DFT results

DFT-r2SCAN predicts that YAu4Sn (P6/mmm) has an E_above_hull of 81 meV per atom, an energy of cohesion of 3.98 eV/atom, a N(E_F) of 0.40 per eV per atom, a γ_bare of 5.64 mJ/(mol K²), a crystal density of 13.29 g/cm^3 and a ΔH_f (incl. SOC) of -0.465 eV/atom.
DFT-r2SCAN gives As1 C1 Nb1 Zr1 (P-3m1, trigonal) an E_above_hull of 17 meV per atom, an energy of cohesion of 6.62 eV/atom, a N(E_F) of 0.18 per eV per atom, a γ_bare of 1.68 mJ/(mol K²) and a crystal density of 7.34 g/cm^3.
DFT-r2SCAN predicts that La1 Ru4 Sc5 (P4/mmm, tetragonal) has an E_above_hull of 45 meV per atom, an energy of cohesion of 5.41 eV/atom, a N(E_F) of 0.73 per eV per atom, a γ_bare of 17.3 mJ/(mol K²) and a crystal density of 6.64 g/cm^3.
DFT-r2SCAN gives Al1 Nb1 Ti4 (Cmcm, orthorhombic) an E_above_hull of 67 meV per atom, an energy of cohesion of 4.93 eV/atom, a N(E_F) of 0.39 per eV per atom, a γ_bare of 5.46 mJ/(mol K²) and a crystal density of 5.08 g/cm^3.